Au$_{4}$TiZn$_{3}$ (P4/mmm, #123) by PET-OMAD-S (machine-learned potential) -> volume of the conventional unit cell (Z = 1) 125.3 Å³
CoNiGaGe2 (P3m1) by DFT (PBEsol) -> volume of the conventional unit cell 68.15 Å³, number of formula units Z 1
Sr3CoC3P2N (Pm) by SevenNet-l3i5 (machine-learned potential) -> volume of the conventional unit cell 445.7 Å³, number of formula units Z 2, volume per atom 22.29 Å³
AuNiTi$_{2}$ (P4mm, #99) by SevenNet-0 (machine-learned potential) -> volume of the conventional unit cell (4 atoms) 61.07 Å³
BiNaO$_{6}$Sc$_{2}$ (R3, #146) by hybrid DFT (HSE06) -> volume of the conventional unit cell (hexagonal axes) 380.4 Å³, number of formula units Z 3
C15 HfNi$_{2}$ by DFT (PBEsol) -> volume of the conventional unit cell 318.7 Å³, number of atoms in the cell 24
Al$_{3}$Ca$_{2}$MgPt$_{4}$ (P-4m2, #115) by DFT (r2SCAN) -> volume of the conventional unit cell 189.0 Å³, number of formula units Z 1
ω-zirconium by AM05 -> volume of the conventional unit cell (3 atoms) 66.79 Å³
Bi2SbS (R-3m) by DFT (r2SCAN) -> volume of the conventional unit cell (hexagonal axes, 12 atoms) 342.8 Å³
Li2ZrF6 (R-3) by HSE06+D3 -> volume of the conventional unit cell (hexagonal axes, Z = 3) 324.0 Å³, volume per atom 12.00 Å³
Si$_{2}$VZr$_{2}$ (P4/mbm, #127) by MS-PBEl -> volume of the conventional unit cell (10 atoms) 169.7 Å³
Ba2Ir2Al7Cd (P2/m) by MACE-MPA-0 (machine-learned potential) -> volume of the conventional unit cell (12 atoms) 269.4 Å³